Simulation summary

According to r²SCAN, Ba7 Cl2 F12 in No. 174 has a heat capacity per unit mass at constant volume and 298 K of 0.389 J g⁻¹ K⁻¹.